Simulation summary

Crystal, Symmetry, Theory, Remark, Result
CrAu5, "P2/m, monoclinic", PBEsol+SOC, not the ground state, magnetic moment per formula unit 4.20 μB
Ta2SbSe2, "P21/m, monoclinic", r2SCAN+D3, -, magnetic moment 0.00 μB/formula unit
BaSe3, P-421m, r2SCAN+rVV10, -, net magnetic moment 0.00 μB per formula unit
KCr2O4, "P21/m, monoclinic", r2SCAN+U, the magnetic order is undecided, net magnetic moment 5.00 μB/formula unit